* YCuGe3 (P2/m): r2SCAN states at the Fermi level 0.19 per eV per atom
* Ba6SbSe2I3 (No. 12): r²SCAN+rVV10 states at the Fermi level 0.37 per eV per atom
* Rh2Ir3Pt2 (No. 65): r2SCAN states at the Fermi level 1.14 per eV per atom
* VNiAs (No. 189): r2SCAN states at the Fermi level 0.80 per eV per atom
* MgZr2Ga (P4/mmm): r2SCAN states at the Fermi level 0.84 per eV per atom
* Sc2TiInC (P4/mmm): r2SCAN states at the Fermi level 0.42 per eV per atom
* V5MoRh2 (Amm2): r2SCAN states at the Fermi level 0.93 per eV per atom
* CoRh4ZnGa2 (No. 123): r2SCAN states at the Fermi level 0.32 per eV per atom
* BaYCu2O5 (No. 123): r2SCAN states at the Fermi level 0.041 per eV per atom
* Rh2InSi (No. 59): r2SCAN states at the Fermi level 0.30 per eV per atom
* La2Mg4CoPt (Amm2): r2SCAN states at the Fermi level 0.52 per eV per atom
* ZrAgAuIn (F-43m): r2SCAN states at the Fermi level 0.36 per eV per atom
* hexagonal ZrP: r2SCAN states at the Fermi level 0.31 per eV per atom
* Sc5SnGe2 (No. 140): r2SCAN states at the Fermi level 0.74 per eV per atom
* Ti4Al2CO (No. 164): r2SCAN states at the Fermi level 0.41 per eV per atom
* Tb2Al (No. 62): r2SCAN states at the Fermi level 0.77 per eV per atom
* YZrIn2 (No. 65): r2SCAN states at the Fermi level 0.58 per eV per atom
* La5Co2Sn (No. 140): r2SCAN states at the Fermi level 0.64 per eV per atom
* Hf4Bi2AsP (No. 164): r2SCAN states at the Fermi level 0.25 per eV per atom
* Ca2Ag3Au2 (C2/m): r2SCAN states at the Fermi level 0.32 per eV per atom
* Ta2CuAu (No. 25): r2SCAN states at the Fermi level 0.45 per eV per atom
* CaMn6Ge6 (No. 191): r2SCAN states at the Fermi level 0.39 per eV per atom
* Nb14RhPt (No. 65): r2SCAN states at the Fermi level 0.82 per eV per atom
* Sc4Fe3In16 (No. 123): r2SCAN states at the Fermi level 0.43 per eV per atom